First-principles data

| Crystal | Symmetry | Case | Functional | Remark | Result |
|---|---|---|---|---|---|
| tetragonal ScTiAl₆ | #123 | - | DFT (r2SCAN) | - | average DOS within approximately ±0.2 eV of the Fermi level 0.342 states/eV per atom |
| orthorhombic Cu₅AgAu₂ | #55 | - | DFT (r2SCAN) | - | L* value 84; a* (CIELAB colour) 1; CIE 1976 b* coordinate 11; C* (CIELAB color) 11 |
| hexagonal Eu₂PdCuP₂ | #187 | lattice fixed to that of Ca₂PdCuP₂ | PBEsol+SOC | - | net magnetic moment μ 2.24 μ_B/atom |
| monoclinic TaW₄Mo | #11 | - | DFT (r2SCAN) | - | modulus of rigidity (G) 140 GPa; Young's modulus of elasticity 362 GPa; negative ratio of transverse to axial strain 0.29; density 17.4 g cm⁻³; bulk modulus 292 GPa; universal anisotropy index (5G_V/GR + KV/KR − 6) 0.08 |
| triclinic FeS₆F₂ | #2 | (012) facet, terminated by S over F, from the bulk band edges | hybrid DFT (HSE06) | - | surface electron affinity 3.52 eV |
| monoclinic Cu₂Ga₂SeTe₃ | #5 | (001) plane strained biaxially by -3.6% | DFT (PBEsol) | without LO-TO splitting | highest-frequency Γ mode without LO–TO splitting 240 cm^-1 |
| Cr0.25Ru0.75O2 | P42/mnm | random alloy | r2SCAN+U | - | mean separation between nearest-neighbor chromium and oxygen atoms 1.95 angstrom; mean separation between nearest-neighbor ruthenium and oxygen atoms 1.96 angstrom |
| monoclinic Y₃ScS₆ | #11 | - | r2SCAN + spin-orbit coupling | - | thermopower of the undoped material at 900 K assuming DOS-proportional scattering -46 μV K⁻¹ |
| VPt5 | Cmmm | - | DFT (r2SCAN) | - | nearest-neighbour V–Pt distance 2.69 angstrom; NN Pt–Pt separation 2.71 angstrom |
| cubic RbNa₂P | #225 | - | DD-r2SCANH | - | theoretical band-gap energy 2.06 eV |
| tetragonal SrAg₈Ga₄ | #139 | - | DFT (r2SCAN) | - | density 8.61 g cm⁻³; energy above the lowest-energy combination of other phases 49 meV/atom; E_coh 2.91 eV atom⁻¹; N(EF) 0.26 per eV per atom |
| Ca2NiPdSn4 | Amm2 | - | DFT (r2SCAN) | - | electric field gradient Vzz at Ni 1.66 ×10²¹ V/m²; asymmetry parameter of the electric field gradient at Ni 0.14; absolute value of eQV_zz/h at the nickel nucleus 6.50 MHz; highest pure quadrupole resonance frequency of nickel 3.26 MHz; electric field gradient Vzz at Pd -2.52 ×10²¹ V/m²; asymmetry parameter of the electric field gradient at Pd 0.72 |
| BaAg2TiF8 | P2/m | at 4 GPa | SevenNet-l3i5 (machine-learned potential) | - | average volume per atom 15.2 A^3/atom |
| La5RhAg4 | P4/mmm | - | DFT (r2SCAN) | - | real permittivity ε′ at 633 nm 0.78; ε2 at 633 nm 13 |
| Li4Ni3Ti3Nb2O16 | Cm | - | r2SCAN+U with the gap of HSE06, with independent particles | - | thin-film extinction coefficient (k) at λ = 365 nm 0.01; Re(ñ) of the film at 365 nm 2.37 |
| monoclinic Mg₂Cd₂TeSe₃ | #5 | - | r2SCAN+rVV10 shifted to the HSE06 gap | - | principal refractive index at 589 nm (17° from a) 2.50; real part of the refractive index for E ∥ b at 589 nm 2.50; index of refraction at 589 nm for light polarized 43° from the c-axis 2.51 |